TeO3 (space group Pnma) was studied in DD-RSH-CAM with spin-orbit coupling, where its calculated difference between the lowest direct and fundamental band gaps (E_dir − Eg) in DD-RSH-CAM equals 0.02 eV. Within DD-RSH-CAM with spin-orbit coupling, Cs2AgVS4 (space group Fddd) is found to have a calculated difference between the lowest direct and fundamental band gaps (E_dir − Eg) in DD-RSH-CAM of 0.34 eV. SrCaHf2O6 (space group Imm2) was studied in DD-RSH-CAM with spin-orbit coupling, where its calculated difference between the lowest direct and fundamental band gaps (E_dir − Eg) in DD-RSH-CAM equals 0.02 eV. Within DD-RSH-CAM with spin-orbit coupling, ZnGa3ON3 (space group P1) is found to have a calculated difference between the lowest direct and fundamental band gaps (E_dir − Eg) in DD-RSH-CAM of 0.00 eV. BaAg2SnS4 (space group I222) was studied in DD-RSH-CAM with spin-orbit coupling, where its calculated difference between the lowest direct and fundamental band gaps (E_dir − Eg) in DD-RSH-CAM equals 0.63 eV.